DFT results

Crystal; Symmetry; Theory; Result
SrC2; C2/m; r²SCAN; "strontium electric field gradient (Vzz) 2.97 ×10²¹ V/m²; EFG asymmetry (Sr) 0.59; magnitude of CQ(Sr) 21.9 MHz; highest zero-field quadrupole resonance frequency of the Sr nuclei 3.55 MHz"
BaSnS3; Cmcm; r2SCAN+rVV10; "barium electric field gradient (Vzz) 6.50 ×10²¹ V/m²; EFG asymmetry (Ba) 0.14; magnitude of CQ(Ba) 37.1 MHz; highest zero-field quadrupole resonance frequency of the Ba nuclei 18.6 MHz; tin electric field gradient (Vzz) 1.95 ×10²¹ V/m²; EFG asymmetry (Sn) 0.50"
PdZnInGa; Cm, #8; r²SCAN; "palladium electric field gradient (Vzz) -3.97 ×10²¹ V/m²; EFG asymmetry (Pd) 0.71; magnitude of CQ(Pd) 63.3 MHz; highest zero-field quadrupole resonance frequency of the Pd nuclei 17.6 MHz; zinc electric field gradient (Vzz) -4.60 ×10²¹ V/m²; EFG asymmetry (Zn) 0.32"
Zr4Co3Cu; Pmm2; r²SCAN; "copper electric field gradient (Vzz) 4.98 ×10²¹ V/m²; EFG asymmetry (Cu) 0.40; magnitude of CQ(Cu) 26.5 MHz; highest zero-field quadrupole resonance frequency of the Cu nuclei 13.6 MHz"
Sr₂GaWO₆; P2₁/c, #14; r2SCAN+U; "strontium electric field gradient (Vzz) 2.50 ×10²¹ V/m²; EFG asymmetry (Sr) 0.81; magnitude of CQ(Sr) 18.4 MHz; highest zero-field quadrupole resonance frequency of the Sr nuclei 2.90 MHz; gallium electric field gradient (Vzz) 4.63 ×10²¹ V/m²; EFG asymmetry (Ga) 0.33"
LaCuAuSn₂; P4/nmm, #129; r²SCAN; "lanthanum electric field gradient (Vzz) 1.60 ×10²¹ V/m²; EFG asymmetry (La) 0.00; magnitude of CQ(La) 7.97 MHz; highest zero-field quadrupole resonance frequency of the La nuclei 1.71 MHz"
LaRhPN; P4/nmm, #129; r²SCAN; "lanthanum electric field gradient (Vzz) -10.6 ×10²¹ V/m²; EFG asymmetry (La) 0.00; magnitude of CQ(La) 52.8 MHz; highest zero-field quadrupole resonance frequency of the La nuclei 11.3 MHz; rhodium electric field gradient (Vzz) -6.35 ×10²¹ V/m²; EFG asymmetry (Rh) 0.00"
CsBaPuBr6; P-31c; r2SCAN+U; "cesium electric field gradient (Vzz) 0.47 ×10²¹ V/m²; EFG asymmetry (Cs) 0.79; magnitude of CQ(Cs) 0.039 MHz; highest zero-field quadrupole resonance frequency of the Cs nuclei 0.008 MHz; barium electric field gradient (Vzz) 4.12 ×10²¹ V/m²; EFG asymmetry (Ba) 0.16"
CaCo2Ga9; P6/mmm; r²SCAN; "calcium electric field gradient (Vzz) -0.72 ×10²¹ V/m²; EFG asymmetry (Ca) 0.00; magnitude of CQ(Ca) 0.711 MHz; highest zero-field quadrupole resonance frequency of the Ca nuclei 0.152 MHz; cobalt electric field gradient (Vzz) -1.92 ×10²¹ V/m²; EFG asymmetry (Co) 0.00"
La₂VPt₃Si₄; P-4m2, #115; r²SCAN; "lanthanum electric field gradient (Vzz) 3.58 ×10²¹ V/m²; EFG asymmetry (La) 0.24; magnitude of CQ(La) 17.8 MHz; highest zero-field quadrupole resonance frequency of the La nuclei 3.79 MHz; EFG asymmetry (V) 0.00"
Hf₄InGeC₂; P-6m2, #187; r²SCAN; "indium electric field gradient (Vzz) -25.0 ×10²¹ V/m²; EFG asymmetry (In) 0.00; magnitude of CQ(In) 467 MHz; highest zero-field quadrupole resonance frequency of the In nuclei 77.9 MHz; germanium electric field gradient (Vzz) -20.8 ×10²¹ V/m²; EFG asymmetry (Ge) 0.00"
Sr8Ga2Ge; C2/m; r²SCAN; "gallium electric field gradient (Vzz) -5.08 ×10²¹ V/m²; EFG asymmetry (Ga) 0.82; magnitude of CQ(Ga) 21.0 MHz; highest zero-field quadrupole resonance frequency of the Ga nuclei 11.6 MHz; germanium electric field gradient (Vzz) 3.89 ×10²¹ V/m²; EFG asymmetry (Ge) 0.10"
Y2BiIrO8; Cmmm; r²SCAN; "yttrium electric field gradient (Vzz) 3.56 ×10²¹ V/m²; EFG asymmetry (Y) 0.34; bismuth electric field gradient (Vzz) 43.2 ×10²¹ V/m²; EFG asymmetry (Bi) 0.29; magnitude of CQ(Bi) 441 MHz; highest zero-field quadrupole resonance frequency of the Bi nuclei 73.0 MHz"
W₃MoTe₂Se₄S₂; P3m1, #156; r2SCAN+rVV10; "molybdenum electric field gradient (Vzz) -7.36 ×10²¹ V/m²; EFG asymmetry (Mo) 0.00; magnitude of CQ(Mo) 3.92 MHz; highest zero-field quadrupole resonance frequency of the Mo nuclei 1.17 MHz"
CaPd₃Si₂; Imma, #74; r²SCAN; "calcium electric field gradient (Vzz) 2.06 ×10²¹ V/m²; EFG asymmetry (Ca) 0.46; magnitude of CQ(Ca) 2.03 MHz; highest zero-field quadrupole resonance frequency of the Ca nuclei 0.425 MHz; silicon electric field gradient (Vzz) 2.25 ×10²¹ V/m²; EFG asymmetry (Si) 0.87"
CsHoMnCl6; P312; r2SCAN+U+rVV10; "cesium electric field gradient (Vzz) -5.44 ×10²¹ V/m²; EFG asymmetry (Cs) 0.00; magnitude of CQ(Cs) 0.451 MHz; highest zero-field quadrupole resonance frequency of the Cs nuclei 0.097 MHz; manganese electric field gradient (Vzz) -0.34 ×10²¹ V/m²; EFG asymmetry (Mn) 0.00"